DFT results

formula, symmetry, method, result
AgCuS (silver copper sulfide), Cmcm, PBEsol, volume of the unit cell 211.4 Å³; number of atoms in the cell 12
La2SrO4, R-3m, r²SCAN, "volume of the unit cell (hexagonal axes, 21 atoms) 354.1 Å³"
VPd2Pt, P4/mmm, MS-B86bl, volume of the unit cell (4 atoms) 57.78 Å³
GaAl3P2Sb2, P-4m2, PBE, volume of the unit cell 200.7 Å³; number of formula units Z 1
In6NP4As, P3m1, MACE-MPA-0 (machine-learned potential), volume of the unit cell (Z = 1) 301.8 Å³; volume per atom 25.15 Å³
ErAl3, Pm-3m, r²SCAN, volume of the unit cell (Z = 1) 74.44 Å³
Ir2LaGeSi, I4mm, r²SCAN, volume of the unit cell (Z = 2) 181.7 Å³
Pt8Si3, I4/mcm, r²SCAN, volume of the unit cell (44 atoms) 652.1 Å³
NaCl-type barium selenide, -, PBE, volume of the unit cell 296.9 Å³; number of atoms in the cell 8
SnZn3Cs2As4, Ibam, r2SCAN+rVV10, volume of the unit cell 1068 Å³; number of atoms in the cell 40; volume per atom 26.70 Å³
YMg2Pd, Cmcm, r²SCAN, volume of the unit cell (Z = 4) 351.8 Å³
La2TiInO6, P4/mmm, PET-OMat-S (machine-learned potential), volume of the unit cell (Z = 1) 135.1 Å³; volume per atom 13.51 Å³